Calculated properties

Formula; Symmetry; Method; Result
NiAuIn2; No. 160; HISS; "unit cell volume (hexagonal axes, Z = 3) 231.1 Å³; volume per atom 19.26 Å³"
In5PAs2Sb2; No. 160; DFT (PBE); unit cell volume (hexagonal axes, 30 atoms) 947.0 Å³
Hf2GaC; No. 194; mBEEF; "unit cell volume 126.6 Å³; number of formula units Z 2"
VBO4; No. 82; r2SCAN+rVV10; conventional cell volume (Z = 2) 159.1 Å³
TiPt2S2Se4; No. 164; vdW-DF-cx; conventional cell volume (9 atoms) 186.2 Å³
InGaSe2; No. 156; PBE+D3(BJ); "volume of the unit cell 429.8 Å³; number of formula units Z 4; volume per atom 26.86 Å³"
TaNb4W; No. 12; PET-MAD-S 1.6 (machine-learned potential); "unit-cell volume 213.8 Å³; number of formula units Z 2"
HfZr2Ni4Ge2Si2; No. 71; DFT (r2SCAN); "unit cell volume 317.6 Å³; number of formula units Z 2"
ZrSnS4; No. 10; optB88-vdW; "unit cell volume (Z = 1) 139.8 Å³; volume per atom 23.30 Å³"
Ba4AsTe2I; No. 139; MS-PBEl; "cell volume V 705.9 Å³; number of formula units Z 2"
anatase TiO2; -; DFT (PBEsol); unit-cell volume (12 atoms) 136.0 Å³
MgCu2Zn3O6; No. 146; SevenNet-l3i5 (machine-learned potential); cell volume V (hexagonal axes, 36 atoms) 439.3 Å³
rhombohedral double perovskite Ba2BiSbO6; -; PBE+D3; cell volume (hexagonal axes, 30 atoms) 494.8 Å³
Ti5Fe4Ni; P4/mmm; r2SCAN+rVV10; "cell volume V 127.0 Å³; number of atoms in the cell 10"
Hf2Si; No. 140; SevenNet-0 (machine-learned potential); "unit cell volume 225.3 Å³; number of formula units Z 4"
CaGeSe2; R-3m; DFT (r2SCAN); "conventional cell volume (hexagonal axes, Z = 3) 294.8 Å³; volume per atom 24.57 Å³"
TiInSnB; No. 164; DFT (r2SCAN); unit cell volume (Z = 2) 141.2 Å³
RbSbF6; No. 186; DFT (PBE); "cell volume 533.8 Å³; number of formula units Z 2"
MgYPd2; P4/mmm; TM; volume of the unit cell (Z = 1) 73.87 Å³
Pd11Ag24Te; No. 1; DFT (r2SCAN); unit-cell volume (36 atoms) 598.7 Å³
Ba2Sc2Te5; C2/m; DFT (r2SCAN); "cell volume 625.1 Å³; number of atoms in the cell 18"
AgGaTeSe; No. 24; HSE06+D3; volume of the unit cell (Z = 4) 423.8 Å³
AuRuF7; No. 2; r2SCAN+rVV10; "unit cell volume (Z = 1) 118.2 Å³; volume per atom 13.13 Å³"
Cs2CuMnCl6; No. 12; DFT (r2SCAN); volume of the unit cell (Z = 2) 561.2 Å³
Ti4Ge3O; Cmmm; PBEsol+U; "unit cell volume 248.7 Å³; number of atoms in the cell 16"
NiMoF6; No. 148; r2SCAN+U; "cell volume V (hexagonal axes) 309.6 Å³; number of formula units Z 3"
In7GaAs8; Pm; DFT (LDA); "unit cell volume 428.9 Å³; number of atoms in the cell 16"
Y2(CO3)3; I213; DFT (r2SCAN); volume of the unit cell (56 atoms) 758.8 Å³
vacancy-ordered double perovskite Cs2SnCl6; Fm-3m; PET-OMAD-S (machine-learned potential); unit cell volume (Z = 4) 1108 Å³
LiAgAu2Ti2O6; No. 5; DFT (r2SCAN); unit cell volume (24 atoms) 292.8 Å³
FrKBr2; No. 166; PET-MAD-S 1.6 (machine-learned potential); "unit-cell volume (hexagonal axes, Z = 3) 525.5 Å³; volume per atom 43.79 Å³"
GdPdAl; P-62m; MACE-MPA-0 (machine-learned potential); "conventional cell volume 186.6 Å³; number of formula units Z 3"